| Compound | Space group | Functional | Theoretical band gap in one spin channel [eV] |
|---|---|---|---|
| CaLaNiO4 | I4mm, #107 | HSE06 hybrid DFT | 3.53 |
| Tl2GaNp3O12 | C2/m, #12 | HSE06 hybrid DFT | 2.95 |
| Cu2V3W(PO4)6 | P1, #1 | HSE06 hybrid DFT | 4.42 |
| Fr3KHg2F9 | P-3m1 | HSE06 hybrid DFT | 4.41 |
| V2P5O16 | P2/c | HSE06 hybrid DFT | 5.46 |
| Sr6Ca2MnFe7O24 | Cmm2, #35 | HSE06 hybrid DFT | 1.75 |
| CmB4O8 | C2/c, #15 | HSE06 hybrid DFT | 6.58 |
| Bi2MgAlO6 | P2_1/c, #14 | HSE06 hybrid DFT | 4.31 |
| K4NaHg3F12 | Im-3m, #229 | HSE06 hybrid DFT | 3.79 |
| Na4Cd3PaO8 | R-3m | HSE06 hybrid DFT | 4.11 |
| Na3Mn2InSe6 | C2/m | HSE06 hybrid DFT | 2.46 |
| Cs4RbCd3F12 | Im-3m, #229 | HSE06 hybrid DFT | 6.56 |